Computed values

Q: What does r2SCAN give for Tl4PbCdO8 [R3m]?
A: The resistivity times mean free path along worst axis is 897 ×10⁻¹⁶ Ω m².

Task: estimate the r2SCAN result for Ba4YbRu3O12 [Cm] (at 600 K).
Answer: frequency below which heat is carried (50%) 52 cm-1 and frequency below which heat is carried (90%) 194 cm-1

Task: estimate the HSE06 result for Ca3Fe2(SeO3)6 [R-3c].
Answer: theoretical band gap 3.40 eV

Q: What does r2SCAN give for Bi2MgO5 [Cmcm]?
A: The permittivity at 633 nm (ε1) is 2.9 and the permittivity at 633 nm (ε2) is 0.13.

Task: estimate the HSE06 result for AgRuTeO₆ [P3̄1c, No. 163].
Answer: electronic permittivity 6.54, refractive index 2.56, birefringence 0.464, reflectance below the gap 0.192 and electronic polarisability 18.1 Å³ per formula unit

Task: estimate the r²SCAN+rVV10 result for K3Sc2USe6 [C2/m].
Answer: field gradient Vzz (Sc) 0.118 ×10²¹ V/m², field gradient's asymmetry (Sc) 0.41, quadrupole coupling size (Sc) 0.628 MHz and highest NQR line (Sc) 0.132 MHz

Q: What does r2SCAN give for Y₂MgGa [P4/mmm, No. 123]?
A: The mean Bader charge (Y) is 1.27 e, the mean Bader charge (Mg) is -0.61 e and the mean Bader charge (Ga) is -1.93 e.

Q: What does r²SCAN+rVV10 give for the (010) MoAgAsS surface [Pmn2₁, No. 31]?
A: The surface energy is 1.09 J/m².

Task: estimate the r²SCAN+U+rVV10 result for AgCrF₆ [P1̄, No. 2].
Answer: magnetic moment 0.12 μB per atom

Q: What does r2SCAN give for Fe₂IrZn [P4/mmm, No. 123]?
A: The magnetic moment is 1.61 μB per atom.

Q: What does r2SCAN give for BaPtSeO₆ [P312, No. 149]?
A: The shear modulus is 44.7 GPa, the Young's modulus is 118 GPa, the Poisson ratio is 0.32, the density is 6.48 g/cm³, the hydrostatic bulk modulus is 107 GPa and the universal anisotropy index is 1.0.

Task: estimate the HSE12s result for the (110) VTc surface [Pm3̄m, No. 221] (film 8.5 angstroms in thickness) (remark: doubtful: it includes the strain energy of another functional's geometry).
Answer: surface energy 3.55 J/m²

Task: estimate the r2SCAN result for Na₂Li₂ZrO₄ [C2/m, No. 12].
Answer: volume 12.0 Å³ per atom

Q: What does r²SCAN+rVV10 give for NaCmSe₂ [R3̄m, No. 166]?
A: The energy above hull is 0.0 meV/atom, the cohesive energy is 4.55 eV/atom, the density is 6.79 g/cm³, the net moment is 0.00 μB per formula unit and the formation energy with spin-orbit coupling is -1.862 eV/atom.

Q: What does MS2 give for CsCl-type FeAl?
A: The formation energy is -0.26 eV per atom.
Experiment gives it a formation enthalpy of -50 kJ/mol, or -0.26 eV/atom (B2).

Task: estimate the r2SCAN result for BaIr₂GaSi [P4/nmm, No. 129].
Answer: reflectance (450 nm) 50 %, reflectance (550 nm) 49 %, reflectance (633 nm) 50 % and reflectance (650 nm) 51 %

Q: What does r2SCAN give for Cs₃K(NO₃)₂ [P3̄m1, No. 164]?
A: The volume is 20.3 Å³ per atom.

Task: estimate the r2SCAN result for LaY₇O₁₂ [I2₁2₁2₁, No. 24] (remark: without LO-TO splitting).
Answer: highest zone-center phonon 585 cm⁻¹

Q: What does r²SCAN+rVV10 give for P63mc ZnO(10-10) on Cmc21 Zn2PN3(100)?
A: The work of separation is 1.34 J/m², the shortest distance across is 1.99 Å and the interface dipole is 0.206 eV.

Task: estimate the r²SCAN+rVV10 result for Ba₃AgN [P6₃/mmc, No. 194].
Answer: mean Bader charge (Ba) 1.11 e, mean Bader charge (Ag) -1.55 e and mean Bader charge (N) -1.77 e

Q: What does r²SCAN with HSE06 band edges give for the V_N defect in SrSi₆N₈ [Imm2, No. 44] (4c site (0.21, 0, 0.56)) (remark: further charges may be stable)?
A: The emission width at 300 K (hole capture at charge 0) is 0.62 eV.

Task: estimate the HSE06+BSE result for a 2D form of Ag₂WSe₄ [I4̄2m, No. 121] (layer count 1).
Answer: binding energy of the lowest direct exciton 1.206 eV and energy of the lowest bright exciton 1.659 eV

Q: What does r2SCAN give for Rb₂SrP₂O₇ [C2/c, No. 15]?
A: The elastic constant (C11) is 90.5 GPa, the elastic constant (C12) is 27.8 GPa, the elastic constant (C13) is 33.1 GPa, the elastic constant (C22) is 87.6 GPa, the elastic constant (C23) is 23.1 GPa and the elastic constant (C33) is 72.5 GPa.

Task: estimate the r2SCAN result for Hf3Ti3CoAs2 [P-62m].
Answer: resistivity times mean free path along worst axis 39.7 ×10⁻¹⁶ Ω m²

Task: estimate the r2SCAN result for CaSc₂Ni [Pmc2₁, No. 26].
Answer: largest atomic moment 0.07 μB, magnetisation 0.01 T and size of the spin polarisation at Fermi level 2 %

Task: estimate the r²SCAN + SOC result for Rb₂TeSe₂ [Cmc2₁, No. 36] (remark: The undoped crystal's own electrons and holes change the coefficient by 10 μV/K or more up to 10¹⁹ per cm³ at 900 K, and the second set's often at heavier doping and lower temperature too. Those values hang on the gap, and on giving electrons and holes the same relaxation time. r2SCAN usually makes a gap too narrow. HSE06 gives these bands a gap of 1.41 eV).
Answer: undoped Seebeck coefficient (a, 600 K) -676 μV/K, undoped Seebeck coefficient (a, 900 K) -495 μV/K, undoped Seebeck coefficient (b, 600 K) 884 μV/K, undoped Seebeck coefficient (b, 900 K) 634 μV/K, undoped Seebeck coefficient (c, 600 K) -446 μV/K and undoped Seebeck coefficient (c, 900 K) -357 μV/K

Q: What does r²SCAN+U give for RbTl₂V₃F₁₂ [R3̄m, No. 166]?
A: The sizes of spin moments (with spin-orbit coupling, V) is 1.51 μB and the net spin moment (with spin-orbit coupling) is 6.00 μB per formula unit.

Task: estimate the r²SCAN+rVV10 result for ordered Mg₀.₅Cd₀.₅Se [Pc, No. 7] (calculated at 300 K).
Answer: frequency below which heat is carried in 100 nm grains (50%) 43 cm-1 and frequency below which heat is carried in 100 nm grains (90%) 100 cm-1

Task: estimate the HSE06 result for FrNaIn₂Bi₂ [P3̄m1, No. 164].
Answer: theoretical band gap with spin-orbit coupling 0.00 eV

Task: estimate the r2SCAN result for Ca₂TiSn₂O₈ [C2/m, No. 12].
Answer: field gradient Vzz (Ca) -2.41 ×10²¹ V/m², field gradient's asymmetry (Ca) 0.55, quadrupole coupling size (Ca) 2.37 MHz, highest NQR line (Ca) 0.492 MHz, field gradient Vzz (Ti) 3.58 ×10²¹ V/m² and field gradient's asymmetry (Ti) 0.77

Task: estimate the r2SCAN result for TiIr₂ [C2/m, No. 12].
Answer: bulk modulus 288 GPa

Q: What does r2SCAN give for Eu₃ReO₆(BO₃) [P6₃, No. 173]?
A: The volume is 12.8 Å³ per atom.